Task: estimate the HLE17 result for K2Mg2PSb [P4mm] (1 + 1 superlattice).
Answer: CBM effective mass 0.28 mₑ

Task: estimate the r²SCAN result for CoFeP6 [C2/m].
Answer: Fe 3d projected DOS at the Fermi level (states/eV per Fe atom) 0.18, Co 3d projected DOS at the Fermi level (states/eV per Co atom) 0.031 and P 3p projected DOS at the Fermi level (states/eV per P atom) 0.027

Q: What does r²SCAN give for Cu4FeGe2S8Zn [Amm2]?
A: The formation enthalpy is -0.52 eV atom⁻¹.

Task: estimate the MACE-MPA-0 (machine-learned potential) result for CdCo2MgTe4 [I-4m2].
Answer: cell volume per atom 23.6 Å³/atom

Task: estimate the r2SCAN+rVV10 with HSE06 band edges result for F on Se's site in AgCu2NbSe4 [P-42m].
Answer: ZPL energy for hole capture by the 0 charge state 1.28 eV, Franck–Condon shift for hole capture at charge 0 0.24 eV, avg. phonon energy (h⁺ capture at q = 0) 23 meV, lower bound to the Huang-Rhys S factor for hole capture at a centre in charge state 0 10.4, classical barrier ΔEb for non-radiative hole capture in the 0 charge state 1.10 eV and photoluminescence peak energy for radiative recombination of a valence-band hole with the defect in charge state 0 1.04 eV

Task: estimate the r²SCAN result for CuSc3Si2 [Pnma].
Answer: CIELAB lightness L* 77, CIE 1976 a* coordinate 0.00, b* coordinate in CIELAB colour space 6 and CIE 1976 a,b chroma 6

Task: estimate the r²SCAN result for MgRhSi2Y [C2/m] (remark: metallic, and in good metals electrons carry most of the heat).
Answer: B/G ratio 1.92, vl 5.91 km/s, sound velocity vT (shear mode) 3.27 km/s, Debye-averaged speed of sound 3.65 km/s, Debye temperature θD 411 K and minimum phonon thermal conductivity 0.99 W m⁻¹ K⁻¹

Q: What does anisotropic Eliashberg theory in r2SCAN give for As4S3Sc8 [C2/m]?
A: The anisotropic Eliashberg Tc (r2SCAN) is 0.0 K.

Task: estimate the r²SCAN result for SiTa4Te4 [Pbam].
Answer: shear modulus G 13 GPa and tensile modulus 33 GPa

Task: estimate the r²SCAN result for Ni3In [I4/mmm].
Answer: C_abs/V of a small sphere in water (400–700 nm) 24 μm²/μm³ and C_abs/V of a small sphere in water (700–1350 nm) 4.0 μm²/μm³

Task: estimate the r²SCAN result for the (111) face of AgMgZr2 [P4/mmm].
Answer: E_surf 1.41 J/m^2

Q: What does HSE06+D3(BJ) give for TiZr2S2Se4 [C2/m] (remark: doubtful: it includes the strain energy of another functional's geometry)?
A: The formation enthalpy is -1.53 eV atom⁻¹.